Simulation summary

Crystal, Symmetry, Theory, Unit cell volume (12 atoms) [Å³]
Pd2Cu2InSn, I4mm, GGA-PBEsol, 195.6